We ran r2SCAN+rVV10 on a Pm-3m LaZn (110)/F-43m HoAuSn (110) stack (remark: this method failed a lab check: work of separation) and found that its work of separation W_sep is 2.18 J/m².
We ran r2SCAN+rVV10 on a C2/m SrBi2O4 (100)/I-42d CuInSe2 (101) stack and found that its work of separation W_sep is 0.362 J/m², its minimum atom–atom distance between film and substrate is 2.10 Å and its potential step due to the interface dipole is -1.42 eV.